First-principles data

| formula | theory | remark | result |
|---|---|---|---|
| Ti(10-10) on SrN6(001) | r2SCAN+rVV10 | this method failed a lab check: work of separation | interfacial work of separation 3.71 J/m2 |
| RbLuSe2(10-14) on rhombohedral Al2O3(0001), coincidence cell 2 | r2SCAN+rVV10 | - | interfacial work of separation 1.18 J/m2; shortest distance across the interface 2.40 angstrom; interface dipole potential -0.363 eV |
| Ru(0001) on top of YTaO4(−111) | r2SCAN+rVV10 | this method failed a lab check: a work of adhesion's change between two substrates | interfacial work of separation 1.25 J/m2; interfacial work of adhesion (bounded above by 2γ of the metal) 1.25 J/m2; wetting angle θ 128 degrees |
| YAg(110) on body-centered cubic W(110) | r2SCAN+rVV10 | - | interfacial work of separation 3.36 J/m2; shortest distance across the interface 2.87 angstrom; work function of YAg minus that of W -1.61 eV |
| TaC(100) on RbErS2(10-11) | r2SCAN+rVV10 | this method failed a lab check: work of separation | interfacial work of separation 0.42 J/m2 |
| SrAg5(0001) on TiSi(110) | r2SCAN+rVV10 | - | interfacial work of separation 1.82 J/m2; shortest distance across the interface 2.44 angstrom; work function of SrAg5 minus that of TiSi 0.00776 eV |
| Zr2Ni(211) on Li(110) | r2SCAN+rVV10 | - | interfacial work of separation 1.82 J/m2; shortest distance across the interface 2.45 angstrom; work function of Zr2Ni minus that of Li 0.726 eV |
| AgAlO2(11-20) on monoclinic BiVO4(110) | r2SCAN+rVV10 | - | interfacial work of separation 1.16 J/m2; shortest distance across the interface 1.82 angstrom; interface dipole potential 0.0573 eV |
| Fm-3m LiCl(100) on I4/mmm Ba2ZrS4(001), fit 2 | r2SCAN+rVV10 | - | interfacial work of separation 0.384 J/m2; shortest distance across the interface 2.46 angstrom; interface dipole potential 0.523 eV |
| In(101) on top of Al-terminated Ti3AlC2(0001) | r2SCAN+rVV10 | - | interfacial work of separation 1.56 J/m2; interfacial work of adhesion (bounded above by 2γ of the metal) 1.03 J/m2; wetting angle θ 0 degrees; equilibrium interfacial distance d0 2.56 angstrom |
| Co2Al9(101) on LiO(0001) | r2SCAN+rVV10 | this method failed a lab check: work of separation | interfacial work of separation 6.88 J/m2 |
| TiSi2(010) [Cmcm] on TmIn3(100) | r2SCAN+rVV10 | - | interfacial work of separation 2.25 J/m2; shortest distance across the interface 2.65 angstrom; work function of TiSi2 minus that of TmIn3 0.01 eV |
| Pnma CaSc2O4(001) on I41/amd ScVO4(110) | r2SCAN+rVV10 | - | interfacial work of separation 1.55 J/m2; shortest distance across the interface 1.79 angstrom; interface dipole potential -1.66 eV |
| Ir(100) on Ca(100) | r2SCAN+rVV10 | - | interfacial work of separation 3.63 J/m2; shortest distance across the interface 2.96 angstrom; work function of Ir minus that of Ca 2.86 eV |
| Immm CsO(011) on I-42d MgSiAs2(100) | r2SCAN+rVV10 | - | interfacial work of separation 0.54 J/m2; shortest distance across the interface 1.94 angstrom; interface dipole potential -2.83 eV |
| Au(111) on top of Y2SiO5(−111) | r2SCAN+rVV10 | this method failed a lab check: a work of adhesion's change between two substrates | interfacial work of separation 0.82 J/m2; interfacial work of adhesion (bounded above by 2γ of the metal) 0.82 J/m2; wetting angle θ 109 degrees |
| PdHg(110) on AcH2(111) | r2SCAN+rVV10 | - | interfacial work of separation 1.95 J/m2; shortest distance across the interface 2.96 angstrom; work function of PdHg minus that of AcH2 2.31 eV |
| Fm-3m Ag(100) on Pbcn MgTe2O5(010) | r2SCAN+rVV10 | this method failed a lab check: work of separation | interfacial work of separation 0.628 J/m2 |
| Ti2AlN(0001) on hexagonal CdSe(0001)A | r2SCAN+rVV10 | this method failed a lab check: work of separation | interfacial work of separation 2.74 J/m2 |
| Cu2MgSiS4(110) on SrCaGe(101) | r2SCAN+rVV10 | - | interfacial work of separation 0.99 J/m2; shortest distance across the interface 2.38 angstrom; interface dipole potential 0.73 eV |
| CrSb(0001) on CdCN2(01-12) | r2SCAN+rVV10 | this method failed a lab check: work of separation | interfacial work of separation 1.19 J/m2 |
| YPd3(110) on LaLuO3(100) | r2SCAN+rVV10 | this method failed a lab check: work of separation | interfacial work of separation 2.22 J/m2 |
| RuAl(110) on rhombohedral GeTe(11-20) | r2SCAN+rVV10 | this method failed a lab check: work of separation | interfacial work of separation 2.57 J/m2 |
| F-43m ZnTe(100) on P42/ncm AuI(001) | r2SCAN+rVV10 | - | interfacial work of separation 0.301 J/m2; shortest distance across the interface 3.29 angstrom; interface dipole potential 0.801 eV |
| R-3m RbLaS2(10-14) on F-43m InP(110) | r2SCAN+rVV10 | - | interfacial work of separation 0.61 J/m2; shortest distance across the interface 2.62 angstrom; interface dipole potential -1.63 eV |
| Dy(0001) on RuAs2(001) | r2SCAN+rVV10 | this method failed a lab check: work of separation | interfacial work of separation 3.76 J/m2 |
| Ta(111) on Mg4Ta2O9(0001) | r2SCAN+rVV10 | this method failed a lab check: work of separation | interfacial work of separation 1.74 J/m2 |
| AgBr(100) on Cu2CdGeSe4(001) | r2SCAN+rVV10 | - | interfacial work of separation 0.63 J/m2; shortest distance across the interface 2.68 angstrom; interface dipole potential 0.01 eV |
| MgAu(110) on ZrW2(110), coincidence cell 2 | r2SCAN+rVV10 | - | interfacial work of separation 3.25 J/m2; shortest distance across the interface 2.72 angstrom; work function of MgAu minus that of ZrW2 0.0772 eV |
| Fm-3m Ag(111) on Fm-3m ZrO2(110), fit 2 | r2SCAN+rVV10 | this method failed a lab check: work of separation | interfacial work of separation 0.964 J/m2 |
| Fe3Al2Si4(010) on ThRh3(110) | r2SCAN+rVV10 | - | interfacial work of separation 5.07 J/m2; shortest distance across the interface 2.29 angstrom |
| Ta4AlC3(0001) on RhSi(110) | r2SCAN+rVV10 | - | interfacial work of separation 4.03 J/m2; shortest distance across the interface 2.46 angstrom; work function of Ta4AlC3 minus that of RhSi -0.221 eV |